CGe3Si3Sn (Pmm2, No. 25) by DFT-PBE → unit cell volume 159.8 Å³, number of formula units Z 1, volume per atom 19.97 Å³
Au3Sn2Si3P6 (I-43m) by DFT-r2SCAN → unit cell volume 1105 Å³, number of formula units Z 4
B4W4Zn (Immm, No. 71) by DFT-PBE → unit cell volume (Z = 2) 196.7 Å³, volume per atom 10.93 Å³
O2STeZr2 (Cm, No. 8) by rev-vdW-DF2 → unit cell volume (Z = 4) 440.1 Å³
Na2O3Zr (Cmmm, No. 65) by DFT-r2SCAN → unit cell volume (Z = 2) 154.4 Å³
Au2IrZn3 (P4/mmm, No. 123) by DFT-HSE06 → unit cell volume (Z = 1) 90.82 Å³
Suzuki-type CdCl8Na6 by DFT-PBEsol → unit cell volume (60 atoms) 1406 Å³, volume per atom 23.43 Å³
GeSi (P63/mmc, No. 194) by DFT-PBEsol → unit cell volume 70.53 Å³, number of formula units Z 2
Ca2Cl6GaNa (R3, No. 146) by r2SCAN+rVV10 → unit cell volume (hexagonal axes) 809.4 Å³, number of atoms in the cell 30
K4Zr5O12 (P-3m1) by r2SCAN+rVV10 → unit cell volume (Z = 1) 305.3 Å³
GeNi (Cmcm, No. 63) by DFT-r2SCAN → unit cell volume 104.0 Å³, number of formula units Z 4
CoAl8 (I4/mmm) by BEEF-vdW → unit cell volume (Z = 2) 273.1 Å³, volume per atom 15.17 Å³
Na2SbInTe4 (P2/m) by MACE-MPA-0 (machine-learned potential) → unit cell volume 253.1 Å³, number of atoms in the cell 8, volume per atom 31.64 Å³
Y2AgAu4Ga3 (P-4m2) by DFT-r2SCAN → unit cell volume 199.7 Å³, number of formula units Z 1
InPt7 (Fm-3m, No. 225) by DFT-r2SCAN → unit cell volume (32 atoms) 503.0 Å³, volume per atom 15.72 Å³
NbRu3Si4 (R3, No. 146) by DFT-r2SCAN → unit cell volume (hexagonal axes) 327.8 Å³, number of atoms in the cell 24, volume per atom 13.66 Å³